DFT results

C12H8CuN2O4 [C2/c]
functional: r²SCAN+rVV10
E above hull: 231 meV atom⁻¹
cohesive energy Ec: 5.32 eV atom⁻¹
density: 1.99 g/cm^3

NaHoWO4(SeO4) [I-4]
functional: r²SCAN
remark: 4f levels left out
E above hull: 0.0 meV atom⁻¹
density: 6.53 g/cm^3
ΔEf with SOC: -2.220 eV atom⁻¹